Calculated properties

zircon-type ErVO4 by r2SCAN => mean Bader basin volume (Er) 12.1 Å³, mean Bader basin volume (V) 7.4 Å³, mean Bader basin volume (O) 14.5 Å³
monoclinic TlBi5S8 in No. 8 by r2SCAN+rVV10 => mean Bader basin volume (Tl) 36.8 Å³, mean Bader basin volume (Bi) 22.0 Å³, mean Bader basin volume (S) 31.1 Å³
orthorhombic Cs2Zn3SiAs4 in No. 21 by r2SCAN+rVV10 => mean Bader basin volume (Cs) 34.9 Å³, mean Bader basin volume (Zn) 14.8 Å³, mean Bader basin volume (Si) 13.7 Å³, mean Bader basin volume (As) 30.9 Å³
rhombohedral Tl3NbSe3S in No. 160 by r2SCAN+rVV10 => mean Bader basin volume (Tl) 30.0 Å³, mean Bader basin volume (Nb) 15.3 Å³, mean Bader basin volume (Se) 34.0 Å³, mean Bader basin volume (S) 30.7 Å³